Calculated properties

Calculations on clinopyroxene MgGeO₃ with r2SCAN shifted to the HSE06 gap yield an onset of direct absorption at 1 per μm of 4.82 eV, a calculated onset above band gap of 0.23 eV, an onset of direct absorption at 10 per μm of 5.91 eV, a direct absorption at 589 nm of 0.00 per μm and an efficiency of an ideal solar cell 0.5 μm thick by direct absorption of 0.0 %.

With r2SCAN+U, we obtain for LiYCu₂As₂ (space group #164) a calculated band gap of 0.00 eV.